Within r²SCAN, F2H3K3O8S2 (C2) is found to have a strongest infrared line of 2351 cm-1, a strongest infrared line's intensity of 2453 km/mol, a total infrared intensity of 17644 km/mol and a highest polar longitudinal frequency of 2913 cm-1. arsenic selenide (C2/m) was studied in r²SCAN+rVV10 and r²SCAN, where its strongest infrared line equals 91 cm-1, its strongest infrared line's intensity equals 1113 km/mol, its total infrared intensity equals 2858 km/mol and its highest polar longitudinal frequency equals 255 cm-1. BeF5K3 (I4/mcm) was studied in r²SCAN, where its strongest infrared line equals 807 cm-1, its strongest infrared line's intensity equals 872 km/mol, its total infrared intensity equals 2140 km/mol and its highest polar longitudinal frequency equals 894 cm-1. Within r²SCAN, hexaindium heptasulfide (P21/m) is found to have a strongest infrared line of 185 cm-1, a strongest infrared line's intensity of 1242 km/mol, a total infrared intensity of 6649 km/mol and a highest polar longitudinal frequency of 317 cm-1. Ag2AuCuF6 (P-1) was studied in r²SCAN and HSE06, where its strongest infrared line equals 480 cm-1, its strongest infrared line's intensity equals 461 km/mol, its total infrared intensity equals 1928 km/mol and its highest polar longitudinal frequency equals 550 cm-1. AgLaO4Ti (P4/nmm) was studied in r²SCAN, where its strongest infrared line equals 305 cm-1, its strongest infrared line's intensity equals 3027 km/mol, its total infrared intensity equals 8326 km/mol and its highest polar longitudinal frequency equals 845 cm-1. BiMg2SbSr (P3m1) was studied in r²SCAN+rVV10 and r²SCAN, where its strongest infrared line equals 210 cm-1, its strongest infrared line's intensity equals 707 km/mol, its total infrared intensity equals 1260 km/mol and its highest polar longitudinal frequency equals 257 cm-1. Within r²SCAN, O6TeTl6 (R-3) is found to have a strongest infrared line of 352 cm-1, a strongest infrared line's intensity of 3324 km/mol, a total infrared intensity of 9874 km/mol and a highest polar longitudinal frequency of 572 cm-1. Within r²SCAN, BaCuScSe3 (Cmcm) is found to have a strongest infrared line of 146 cm-1, a strongest infrared line's intensity of 711 km/mol, a total infrared intensity of 2052 km/mol and a highest polar longitudinal frequency of 263 cm-1. Within r²SCAN, BaN2V (Cmce) is found to have a strongest infrared line of 712 cm-1, a strongest infrared line's intensity of 1762 km/mol, a total infrared intensity of 3440 km/mol and a highest polar longitudinal frequency of 840 cm-1. P3RbZn4 (P4/mmm) was studied in r²SCAN, where its strongest infrared line equals 146 cm-1, its strongest infrared line's intensity equals 1909 km/mol, its total infrared intensity equals 3234 km/mol and its highest polar longitudinal frequency equals 317 cm-1. scheelite-type silver pertechnetate was studied in r²SCAN, where its strongest infrared line equals 861 cm-1, its strongest infrared line's intensity equals 1659 km/mol, its total infrared intensity equals 2765 km/mol and its highest polar longitudinal frequency equals 918 cm-1. Ba2O5Ru (I4mm) was studied in r²SCAN, where its strongest infrared line equals 648 cm-1, its strongest infrared line's intensity equals 1332 km/mol, its total infrared intensity equals 2785 km/mol and its highest polar longitudinal frequency equals 941 cm-1. Ag2HgS4Sn (Pmn21) was studied in r²SCAN+rVV10 and r²SCAN, where its strongest infrared line equals 325 cm-1, its strongest infrared line's intensity equals 344 km/mol, its total infrared intensity equals 2086 km/mol and its highest polar longitudinal frequency equals 360 cm-1. Within r²SCAN+U and HSE06, manganese(II) metaphosphate (C2/c) is found to have a strongest infrared line of 875 cm-1, a strongest infrared line's intensity of 1501 km/mol, a total infrared intensity of 6751 km/mol and a highest polar longitudinal frequency of 1336 cm-1. Al5C3N (P63mc) was studied in r²SCAN, where its strongest infrared line equals 473 cm-1, its strongest infrared line's intensity equals 4544 km/mol, its total infrared intensity equals 12669 km/mol and its highest polar longitudinal frequency equals 898 cm-1. Within r²SCAN, O4SbY (P21/c) is found to have a strongest infrared line of 363 cm-1, a strongest infrared line's intensity of 643 km/mol, a total infrared intensity of 4900 km/mol and a highest polar longitudinal frequency of 796 cm-1. Within r²SCAN, beta-lithium boron nitride is found to have a strongest infrared line of 1744 cm-1, a strongest infrared line's intensity of 1103 km/mol, a total infrared intensity of 3989 km/mol and a highest polar longitudinal frequency of 1823 cm-1. Within r²SCAN+rVV10 and r²SCAN, H4N2TeZn (P21) is found to have a strongest infrared line of 3386 cm-1, a strongest infrared line's intensity of 395 km/mol, a total infrared intensity of 2654 km/mol and a highest polar longitudinal frequency of 3435 cm-1. Within r²SCAN, As2CaMg2 (P-3m1) is found to have a strongest infrared line of 262 cm-1, a strongest infrared line's intensity of 891 km/mol, a total infrared intensity of 1814 km/mol and a highest polar longitudinal frequency of 313 cm-1. Within r²SCAN, BiHfRh (F-43m) is found to have a strongest infrared line of 185 cm-1, a strongest infrared line's intensity of 756 km/mol, a total infrared intensity of 802 km/mol and a highest polar longitudinal frequency of 213 cm-1. B2MgO6Zr (R-3) was studied in r²SCAN, where its strongest infrared line equals 1215 cm-1, its strongest infrared line's intensity equals 5765 km/mol, its total infrared intensity equals 10394 km/mol and its highest polar longitudinal frequency equals 1396 cm-1. Within r²SCAN+U and HSE06, MgMnO6Si2 (C2/c) is found to have a strongest infrared line of 940 cm-1, a strongest infrared line's intensity of 1122 km/mol, a total infrared intensity of 7054 km/mol and a highest polar longitudinal frequency of 1131 cm-1. Within r²SCAN and PBEsol+U, CuO (P42/mmc) is found to have a strongest infrared line of 503 cm-1, a strongest infrared line's intensity of 454 km/mol, a total infrared intensity of 778 km/mol and a highest polar longitudinal frequency of 597 cm-1.